Simulation summary

| formula | space group | system | functional | remark | result |
|---|---|---|---|---|---|
| Ca5MgSe6 | C2/m | - | r2SCAN+rVV10 | - | electric field gradient Vzz at Mg -0.081 ×10²¹ V/m²; quadrupole asymmetry parameter for magnesium 0.20; magnitude of e²qQ/h at the Mg site 0.388 MHz; position of the highest-frequency peak in the magnesium NQR spectrum 0.116 MHz |
| HfPdAuGa | F-43m, cubic | - | r2SCAN | - | plasma frequency 5.43 eV; root-mean-square Fermi velocity 7.25 ×10⁵ m/s; resistivity–mean free path product (ρλ) 12.4 ×10⁻¹⁶ Ω m² |
| C20H18N2O2S2 | P-1, triclinic | - | r2SCAN+rVV10 | - | shortest H–N bond length 1.02 angstrom; shortest C–H bond length 1.08 angstrom; shortest C–O bond length 1.24 angstrom; shortest C–N bond length 1.34 angstrom; minimum C–C interatomic distance 1.37 angstrom; shortest C–S bond length 1.76 angstrom |
| Zr3IrGa3 | Cmcm, orthorhombic | - | r2SCAN | - | Zr 4d electron count per atom (filled states) 3.0; mean energy of the filled zirconium 4d states measured from the Fermi level -1.83 eV; Ir 5d electron count per atom (filled states) 7.9; mean energy of the filled iridium 5d states measured from the Fermi level -3.06 eV; Ga 4s electron count per atom (filled states) 1.1; mean energy of the filled gallium 4s states measured from the Fermi level -7.14 eV |
| Cs4Li4Cu2Ga2Se5S3 | P2, monoclinic | (001) facet | r2SCAN | may be polar | specific surface energy 0.85 J/m² |
| Ba3Cu2Fe2O5Se2 | I4/mmm | - | r2SCAN | - | distance to the convex hull 9 meV per atom; cohesive energy Ec 4.93 eV per atom; mass per unit volume 6.40 g cm⁻³ |
| Zn4B6O12S | I-43m, cubic | - | r2SCAN | - | stiffness coefficient c11 297 GPa; stiffness coefficient c12 139 GPa; stiffness coefficient c44 99.3 GPa |
| Sr3Al2SbO9 | P-3m1, trigonal | - | r2SCAN | - | shortest Al–O bond length 1.90 angstrom; shortest Sb–O bond length 1.96 angstrom; shortest Sr–O bond length 2.69 angstrom |
| PdAuIn2 | Fm-3m | (110) surface, 11.7 Å film | HSE06 | doubtful | density of states N(E) averaged over approximately EF ± 0.2 eV 0.260 states/eV per atom |
| ordered InI0.25Br0.75 | Cmmm, orthorhombic | - | r2SCAN+rVV10 shifted to the HSE06 gap | - | refractive index for 589 nm light polarised parallel to the a-axis 2.88; refractive index along the b axis at 589 nm 2.88; refractive index n in the crystallographic c direction at λ = 589 nm 2.90 |
| TbBi2O4Br | P4/mmm, tetragonal | Fe incorporated on the Tb sublattice | r2SCAN with HSE06 band edges | 4f levels left out | Ec − ε(+1/0) 1.87 eV; ε(0/-1) − Ev 2.17 eV |
| RbTl2TiCl6 | P-1, triclinic | - | r2SCAN+U+rVV10 shifted to the HSE06 gap | - | long-wavelength index of refraction 1.85; high-frequency dielectric constant 3.44; index of refraction at 589 nm 1.90; long-wavelength Δn 0.024; Δn at 589 nm 0.029; direct absorption edge (α = 1 μm⁻¹) 4.19 eV |
| Ni5(SeO3)4Br2 | P-1, triclinic | - | r2SCAN+U | - | effective mass of holes at 8° to the b-axis 2.8 m₀; hole effective mass at 18 degrees from the direction perpendicular to the ab plane 6.6 m₀; m* of holes at 9° from the normal to (100) 13 m₀ |
| Cs5AlH8 | I-4, tetragonal | - | r2SCAN+rVV10 shifted to the HSE06 gap | - | direct absorption edge (α = 1 μm⁻¹) 3.54 eV; calculated absorption edge offset above Eg 0.05 eV; direct absorption edge (α = 10 μm⁻¹) 3.85 eV; optical absorption coefficient for vertical transitions at a wavelength of 589 nm 0.00 per μm; maximum theoretical PV efficiency for a 0.5-micrometer-thick absorber (direct absorption only) 1.1 % |
| TiVH4 | P4/mmm | - | r2SCAN | - | CIELAB lightness 77; CIELAB a* -1; CIELAB b* 6; CIELAB chroma C* 6 |
| YSnF7 | P21/c, monoclinic | F interstitial | r2SCAN with HSE06 band edges | - | ZPL position for electron capture by a center of charge 0 5.49 eV; ⟨ħω⟩ (e⁻ capture, initial q = 0) 42 meV; emission maximum assuming radiative electron capture by a center of charge 0 3.36 eV |